DFT results

| crystal | space group | theory | result |
|---|---|---|---|
| Ba3WO6 | P21/c | r²SCAN | density 6.77 g/cm³; cohesive energy per atom 6.03 eV per atom |
| KLaS4 | P4/nbm | r²SCAN | density 3.35 g/cm³; energy relative to competing phases 16 meV/atom; cohesive energy per atom 4.23 eV per atom |